compound, symmetry, theory, remark, result
tetragonal Sc₃MgIn₄ intermetallic, I4/mmm, DFT (PBEsol), the magnetic order is undecided, largest atom-resolved magnetic moment 0.25 Bohr magnetons; magnetization 0.04 T; spin polarization ratio at the Fermi energy (absolute value) 18 %; FM stabilisation energy against the most favourable competing order 0.0 meV per magnetic atom
monoclinic MnVSbO₆, P2₁/c, r2SCAN+U, -, largest atom-resolved magnetic moment 4.05 Bohr magnetons; magnetization 0.58 T; FM stabilisation energy against the most favourable competing order 2 meV per magnetic atom
trigonal MnAu₂Sn₃ intermetallic, P3m1, r2SCAN meta-GGA, -, largest atom-resolved magnetic moment 4.24 Bohr magnetons; magnetization 0.33 T; spin polarization ratio at the Fermi energy (absolute value) 10 %
tetragonal TaFePt₆ intermetallic, P4/mmm, r2SCAN meta-GGA, -, largest atom-resolved magnetic moment 3.58 Bohr magnetons; magnetization 0.00 T; spin polarization ratio at the Fermi energy (absolute value) 0.00 %; FM stabilisation energy against the most favourable competing order -60 meV per magnetic atom
tetragonal lanthanum niobium oxide (La₂NbO₅), P4mm, r2SCAN meta-GGA, -, largest atom-resolved magnetic moment 0.18 Bohr magnetons; magnetization 0.00 T; spin polarization ratio at the Fermi energy (absolute value) 0.00 %; FM stabilisation energy against the most favourable competing order -20 meV per magnetic atom
cubic lanthanum manganese chromium oxide (LaMn₃Cr₄O₁₂), Im3̄, r2SCAN meta-GGA, -, largest atom-resolved magnetic moment 3.30 Bohr magnetons; magnetization 0.00 T; FM stabilisation energy against the most favourable competing order -18 meV per magnetic atom
triclinic NbSeF₂, P1̄, r2SCAN+rVV10, -, largest atom-resolved magnetic moment 0.50 Bohr magnetons; magnetization 0.00 T; spin polarization ratio at the Fermi energy (absolute value) 0.00 %; FM stabilisation energy against the most favourable competing order -5 meV per magnetic atom
MgCoO2, P3m1, r2SCAN+U, -, largest atom-resolved magnetic moment 2.47 Bohr magnetons; magnetization 0.00 T; FM stabilisation energy against the most favourable competing order -45 meV per magnetic atom
monoclinic Mg₁₆Cr₇SbN₂₄, Pm, r2SCAN meta-GGA, the magnetic order is undecided, largest atom-resolved magnetic moment 0.92 Bohr magnetons; magnetization 0.14 T
orthorhombic strontium cobalt palladium oxide (Sr₂CoPdO₄), Pmn2₁, r2SCAN+U, -, largest atom-resolved magnetic moment 2.50 Bohr magnetons; magnetization 0.00 T; FM stabilisation energy against the most favourable competing order -44 meV per magnetic atom
monoclinic WCr₃Pt₄ intermetallic, C2/m, r2SCAN meta-GGA, -, largest atom-resolved magnetic moment 3.19 Bohr magnetons; magnetization 0.18 T; spin polarization ratio at the Fermi energy (absolute value) 14 %
triclinic neodymium copper aluminum oxide (Nd₄CuAl₃O₁₂), P1̄, r2SCAN meta-GGA, 4f moments left out, largest atom-resolved magnetic moment 1.05 Bohr magnetons; magnetization 0.00 T; FM stabilisation energy against the most favourable competing order -6 meV per magnetic atom
Pr2CoO4, Cmce, r2SCAN+U, 4f moments left out, largest atom-resolved magnetic moment 2.48 Bohr magnetons; magnetization 0.00 T; FM stabilisation energy against the most favourable competing order -79 meV per magnetic atom
orthorhombic strontium nickel oxide (Sr₆Ni₃O₁₁), Immm, r2SCAN meta-GGA, -, largest atom-resolved magnetic moment 0.60 Bohr magnetons; magnetization 0.00 T; FM stabilisation energy against the most favourable competing order -85.7 meV per magnetic atom
orthorhombic HfTi₂Co₄Sn₂Sb, Imm2, DFT (PBEsol), the magnetic order is undecided, largest atom-resolved magnetic moment 0.75 Bohr magnetons; magnetization 0.07 T; spin polarization ratio at the Fermi energy (absolute value) 92 %; FM stabilisation energy against the most favourable competing order 1 meV per magnetic atom
monoclinic nickel palladium boride (Ni₂Pd₁₆B₃), C2/m, r2SCAN meta-GGA, the magnetic order is undecided, largest atom-resolved magnetic moment 0.67 Bohr magnetons; magnetization 0.06 T; spin polarization ratio at the Fermi energy (absolute value) 25 %; FM stabilisation energy against the most favourable competing order 0.0 meV per magnetic atom